Formula	Symmetry	Functional	Remark	Result
LiPaF6	No. 225	r²SCAN	-	magnetic moment 0.00 μB per formula unit
FePdPt3	Cm	HSE	another spin order may be lower	total magnetic moment per formula unit 5.16 μB
Cu3CrMn2O6	No. 12	r²SCAN	another spin order may be lower	magnetic moment per formula unit 11.00 μB
TaCo8	No. 162	r²SCAN	-	M_tot per f.u. 13.07 Bohr magnetons
Sr12Pb4Po3Te13	No. 166	r2SCAN+rVV10	-	net magnetic moment 0.00 μB per formula unit
InMnF3	No. 160	HSEsol	another spin order may be lower	magnetic moment 5.0 μB/formula unit
Ca3Nb6O11	No. 164	r2SCAN+rVV10	-	net magnetisation 0.00 μB per formula unit
rock-salt magnesium oxide	-	r²SCAN	-	net moment per formula unit 0.00 μB
copper tantalum sulfide (Cu3TaS4)	No. 121	r²SCAN	-	net magnetic moment 0.00 μB/formula unit
L12 Ni3Au	-	r²SCAN	doubtful; another spin order may be lower	total magnetic moment 2.04 μB per formula unit
zinc-blende AlP	F-43m	r²SCAN	-	total spin moment per formula unit 0.00 μB
Mg3WN4	No. 8	HSE	-	net magnetic moment 0.00 μB/formula unit
Mn2AlAs3	No. 187	GGA-PBEsol	another spin order may be lower	magnetic moment 5.68 μB/formula unit
Cs3NaAu	Cmcm	r2SCAN+rVV10	the magnetic order is undecided	total spin moment per formula unit 0.19 μB
Zr5TiNi6BAs5	No. 11	r²SCAN	-	net moment 0.00 μB/formula unit
Ge2Ir4O3	R-3m	r²SCAN	-	total spin moment per formula unit 0.00 μB